Calculated properties

formula & symmetry & functional & remark & result \\
\hline
RhCo & P3m1 & PET-OMat-S (machine-learned potential) & not the ground state & volume of the unit cell (4 atoms) 50.83 Å³; volume per atom 12.71 Å³ \\
BaCu2GeSe4 & I222 & HSE06 hybrid DFT & - & volume of the unit cell 421.4 Å³; number of atoms in the cell 16; volume per atom 26.34 Å³ \\
BaFBr & Pnma & PET-OMAD-S (machine-learned potential) & - & conventional cell volume (12 atoms) 368.4 Å³; volume per atom 30.70 Å³ \\
tetragonal Ruddlesden-Popper Sr3Hf2O7 & - & r2SCAN meta-GGA & - & unit cell volume (Z = 2) 352.8 Å³ \\